DFT results

DFT (r2SCAN) gives SrNi₃Au₂ (P6/mmm) a distance to the convex hull of 209 meV/atom, an atomization energy per atom of 3.95 eV per atom, a Fermi-level density of states of 0.71 per eV per atom, a bare linear specific-heat coefficient γb of 10.02 mJ/(mol K²), a D_calc of 10.67 g cm⁻³ and a formation enthalpy with spin-orbit coupling of -0.203 eV per atom.
DFT (r2SCAN) predicts that MgRhCu (Imma) has a distance to the convex hull of 86 meV/atom, an atomization energy per atom of 3.91 eV per atom, a Fermi-level density of states of 0.69 per eV per atom, a bare linear specific-heat coefficient γb of 4.89 mJ/(mol K²) and a D_calc of 7.11 g cm⁻³.
DFT (r2SCAN) gives KSn(SO₄)F (P1̄) a lattice vibrational entropy at 50 K of 30.4 J/(mol K), a lattice vibrational entropy at 100 K of 77.6 J/(mol K), a lattice vibrational entropy at 200 K of 152.8 J/(mol K), a lattice vibrational entropy at 298 K of 207.2 J/(mol K), a lattice vibrational entropy at 600 K of 322.4 J/(mol K) and a lattice vibrational entropy at 1000 K of 416.8 J/(mol K).
r2SCAN+rVV10 gives Zn₂Sn₂Sb₃P (C2) a constant-volume heat capacity (Cv, 50 K) of 76.0 J/(mol K), a constant-volume heat capacity (Cv, 100 K) of 136.0 J/(mol K), a constant-volume heat capacity (Cv, 200 K) of 177.6 J/(mol K), a constant-volume heat capacity (Cv, 298 K) of 188.8 J/(mol K), a constant-volume heat capacity (Cv, 600 K) of 196.8 J/(mol K) and a constant-volume heat capacity (Cv, 1000 K) of 198.4 J/(mol K).
Experimentally, Mg2TiO4 (Fd-3m) has a standard entropy of 115 J/(mol K) (298 K). DFT (r2SCAN) gives Mg2TiO4 (P4122) a lattice vibrational entropy at 50 K of 2.1 J/(mol K), a lattice vibrational entropy at 100 K of 14.7 J/(mol K), a lattice vibrational entropy at 200 K of 58.1 J/(mol K), a lattice vibrational entropy at 298 K of 102.9 J/(mol K), a lattice vibrational entropy at 600 K of 204.4 J/(mol K) and a lattice vibrational entropy at 1000 K of 289.1 J/(mol K).
r2SCAN+rVV10 gives SnMoO2 (C2/m) a distance to the convex hull of 242 meV/atom, an atomization energy per atom of 5.17 eV per atom, a Fermi-level density of states of 0.15 per eV per atom, a bare linear specific-heat coefficient γb of 1.44 mJ/(mol K²), a D_calc of 7.09 g cm⁻³ and a formation enthalpy with spin-orbit coupling of -1.371 eV per atom.
PBEsol+DMFT predicts that a (110)-oriented surface of Ta₄Rh (I4/m) (5.0 Å thick layer) has an electronic specific heat coefficient of 15.485 mJ/(mol K²).
DFT (r2SCAN) predicts that ScInIrO₆ (P3̄1c) has a constant-volume heat capacity (Cv, 50 K) of 24.3 J/(mol K), a constant-volume heat capacity (Cv, 100 K) of 64.8 J/(mol K), a constant-volume heat capacity (Cv, 200 K) of 131.4 J/(mol K), a constant-volume heat capacity (Cv, 298 K) of 169.2 J/(mol K), a constant-volume heat capacity (Cv, 600 K) of 207.0 J/(mol K) and a constant-volume heat capacity (Cv, 1000 K) of 217.8 J/(mol K).
PBEsol+DMFT gives Rh₅Co (P3̄m1) ((0001) in-plane biaxial strain of -0.5%) an electronic specific heat coefficient of 35.208 mJ/(mol K²).
DFT (r2SCAN) predicts that Sr8NiAu2 (C2/m) has a distance to the convex hull of 39 meV/atom, an atomization energy per atom of 2.65 eV per atom, a Fermi-level density of states of 0.67 per eV per atom, a bare linear specific-heat coefficient γb of 17.4 mJ/(mol K²), a D_calc of 4.21 g cm⁻³ and a formation enthalpy with spin-orbit coupling of -0.297 eV per atom.
DFT (r2SCAN) gives Hf₆ZnAl₂ (P6̄2m) a distance to the convex hull of 36 meV/atom, an atomization energy per atom of 5.47 eV per atom, a Fermi-level density of states of 0.77 per eV per atom, a bare linear specific-heat coefficient γb of 16.47 mJ/(mol K²), a D_calc of 10.98 g cm⁻³ and a formation enthalpy with spin-orbit coupling of -0.266 eV per atom.
r2SCAN, harmonic gives Ba₂PtAu (Amm2) a r²SCAN-calculated S_vib at 298 K of 220.4 J/(mol K), a frequency of the top phonon branch at Γ at the r2SCAN level, ignoring LO-TO splitting of 106 cm-1, a r2SCAN most negative phonon frequency (0 if no imaginary modes) of 0 cm-1, a lowest Γ-point optical phonon frequency (r2SCAN, negative if imaginary) of 46 cm-1, a mean vibrational frequency from the r²SCAN functional of 66 cm-1 and a r2SCAN zero-point vibrational energy of 12.4 meV/atom.
PBEsol+DMFT gives Y₂Co₆Al₃B (P6̄m2) (at the lattice parameters of Y₂Ir₆Al₃B) an electronic specific heat coefficient of 46.66 mJ/(mol K²).
DFT (r2SCAN) gives MgPd₂Pt (P4/mmm) a distance to the convex hull of 4 meV/atom, an atomization energy per atom of 4.42 eV per atom, a Fermi-level density of states of 1.00 per eV per atom, a bare linear specific-heat coefficient γb of 9.48 mJ/(mol K²), a D_calc of 11.82 g cm⁻³ and a formation enthalpy with spin-orbit coupling of -0.508 eV per atom.
DFT (r2SCAN) predicts that NbZn16 (Cmcm) has a distance to the convex hull of 0.0 meV/atom, an atomization energy per atom of 1.82 eV per atom, a Fermi-level density of states of 0.21 per eV per atom, a bare linear specific-heat coefficient γb of 8.7 mJ/(mol K²) and a D_calc of 7.68 g cm⁻³.
PBEsol+DMFT predicts that Heusler TaCo₂Al ((110) in-plane biaxial strain of +1%) has an electronic specific heat coefficient of 19.876 mJ/(mol K²).
DFT (r2SCAN) predicts that CrCu₄Sn (F4̄3m) has a distance to the convex hull of 34 meV/atom, an atomization energy per atom of 3.69 eV per atom, a Fermi-level density of states of 0.29 per eV per atom, a bare linear specific-heat coefficient γb of 4.14 mJ/(mol K²), a D_calc of 8.51 g cm⁻³ and a formation enthalpy with spin-orbit coupling of 0.036 eV per atom.
r2SCAN+rVV10 gives melt-quenched amorphous Zr₁₇.₂Ta₈.₆Hf₆.₁O₆₈.₁ (remark: a learned potential made the glass) a S_vib(300 K) of 2.31 k_B per atom and an energy of zero-point motion of 69.4 meV/atom.
PBEsol+DMFT predicts that WVS₂Se₂ (P3m1) has an electronic specific heat coefficient of 13.692 mJ/(mol K²).
r2SCAN+rVV10 predicts that melt-quenched amorphous Hf₁₅.₈Y₁₃.₆La₅.₅Al₁.₈O₆₃.₂ (remark: a learned potential made the glass) has a S_vib(300 K) of 2.60 k_B per atom and an energy of zero-point motion of 62.5 meV/atom.
r2SCAN+rVV10 predicts that SnTaSe₄ (C2/m) has a distance to the convex hull of 43 meV/atom, an atomization energy per atom of 4.42 eV per atom, a Fermi-level density of states of 0.43 per eV per atom, a bare linear specific-heat coefficient γb of 6.06 mJ/(mol K²), a D_calc of 6.80 g cm⁻³ and a formation enthalpy with spin-orbit coupling of -0.645 eV per atom.
r2SCAN+rVV10 gives C₈H₄Cl₂CuN₂S₄ (C2/m) a distance to the convex hull of 301 meV/atom, an atomization energy per atom of 4.72 eV per atom, a Fermi-level density of states of 0.21 per eV per atom, a bare linear specific-heat coefficient γb of 10.3 mJ/(mol K²) and a D_calc of 2.22 g cm⁻³.
DFT (r2SCAN) gives Au11Bi3 (Immm) a distance to the convex hull of 70 meV/atom, an atomization energy per atom of 3.11 eV per atom, a Fermi-level density of states of 0.27 per eV per atom, a bare linear specific-heat coefficient γb of 8.8 mJ/(mol K²), a D_calc of 16.05 g cm⁻³ and a formation enthalpy with spin-orbit coupling of 0.102 eV per atom.
DFT (r2SCAN) predicts that La2Ir2Pt2P3 (I-4m2) has a distance to the convex hull of 0.0 meV/atom, an atomization energy per atom of 6.10 eV per atom, a Fermi-level density of states of 0.43 per eV per atom, a bare linear specific-heat coefficient γb of 9.18 mJ/(mol K²), a D_calc of 11.54 g cm⁻³ and a formation enthalpy with spin-orbit coupling of -1.231 eV per atom.